We ran DFT (r2SCAN) on Au4In2SnBi (space group Fmmm) and found that its reflectance trough wavelength is 660 nm and its R_min at the reflectivity dip is 77 %.
We ran DFT (r2SCAN) on Ca12Cu6Al (space group Im-3) and found that its reflectance trough wavelength is 660 nm and its R_min at the reflectivity dip is 63 %.
When Sr2IrO3 (space group Immm) is calculated with DFT (r2SCAN), the reflectance trough wavelength is 420 nm and the R_min at the reflectivity dip is 16 %.
When NbVCAs (space group P-3m1) is calculated with DFT (r2SCAN), the reflectance trough wavelength is 440 nm and the R_min at the reflectivity dip is 43 %.
When Y2Ru2Zn (space group Immm) is calculated with DFT (r2SCAN), the reflectance trough wavelength is 530 nm and the R_min at the reflectivity dip is 50 %.
We ran r2SCAN+rVV10 on In2SnBi (space group P4/mmm) and found that its reflectance trough wavelength is 580 nm and its R_min at the reflectivity dip is 76 %.
We ran DFT (r2SCAN) on Sc4Co3Au (space group P4/mmm) and found that its reflectance trough wavelength is 570 nm and its R_min at the reflectivity dip is 41 %.
We ran r2SCAN+rVV10 on La4ZnSe3 (space group I4/mmm) and found that its reflectance trough wavelength is 440 nm and its R_min at the reflectivity dip is 19 %.
When Sc2MgHfAs4 (space group P2/m) is calculated with DFT (r2SCAN), the reflectance trough wavelength is 400 nm and the R_min at the reflectivity dip is 38 %.
We ran DFT (r2SCAN) on Y3IrGe3 (space group C2/m) and found that its reflectance trough wavelength is 650 nm and its R_min at the reflectivity dip is 40 %.
We ran r2SCAN+rVV10 on SrLaSe2 (space group P4/mmm) and found that its reflectance trough wavelength is 510 nm and its R_min at the reflectivity dip is 5 %.
We ran DFT (r2SCAN) on Sc4TiCu5 (space group P4/mmm) and found that its reflectance trough wavelength is 460 nm and its R_min at the reflectivity dip is 32 %.